With r2SCAN, we obtain for triclinic KPb2CuF8 (space group P-1, no. 2) a formation energy of -2.32 eV per atom.
With r2SCAN+rVV10, we obtain for rhombohedral Li3Ti4Pt4In3Sn (space group R3m, no. 160) a shear modulus of 66 GPa and a Young's modulus of 172 GPa.
With r2SCAN, we obtain for cubic Pt3In7 (space group Im-3m, no. 229) a shear modulus of 49 GPa and a Young's modulus of 127 GPa.
With HISS, we obtain for tetragonal Zr2Al (space group I4/mcm, no. 140) a lowest optical phonon at the zone centre (negative if imaginary) of 120.5 cm⁻¹.
With r2SCAN+U, we obtain for triclinic KFeAs2O7 (space group P-1, no. 2) an electron effective mass of 22.00 electron masses.
With HSE06, we obtain for Sn substituting for Ga next to a N-site vacancy in GaN a transition level above valence band (+2/+1) of 2.50 eV, a transition level below conduction band (+2/+1) of 0.70 eV, a transition level above valence band (+1/0) of 2.56 eV and a transition level below conduction band (+1/0) of 0.64 eV.
With r2SCAN, we obtain for monoclinic Eu5Mn2O12 (space group C2/m, no. 12) a magnetic moment of 1.84 μB per atom.
With r2SCAN, we obtain for monoclinic Sr4Ir3C5 (space group C2/m, no. 12) a states at the Fermi level per eV per atom of its element (Sr 4d) of 0.23, a states at the Fermi level per eV per atom of its element (Ir 5d) of 0.62 and a states at the Fermi level per eV per atom of its element (C 2p) of 0.20.
With r2SCAN+U, we obtain for La2CoGeO6 (space group R-3) an electron density of states mass of 12 m_e, an effective density of conduction states at 300 K of 1.1e+21 per cm³, a distance to the next conduction band of its spin of 0.75 eV, a hole mass of 3.3 m_e, a hole density of states mass of 5.2 m_e and an effective density of valence states at 300 K of 3e+20 per cm³.
Calculations on tetragonal YNbSn (1 0 0) (space group P4/nmm, no. 129) (6.2 Å thick layer) with HISS (remark: doubtful) yield a density of states within about 0.2 eV of the Fermi level of 0.815 states/eV per atom.
With r2SCAN+rVV10, we obtain for monoclinic Ag2Ga2TeSe3 (space group C2, no. 5) a hole mass (at 18° from the normal to the bc plane) of 0.27 m_e, a hole mass (along b) of 0.71 m_e and a hole mass (at 18° from c) of 0.86 m_e.
With HSE06, we obtain for monoclinic CaEuBr4 (space group P2/m, no. 10) a calculated least direct gap of 3.34 eV.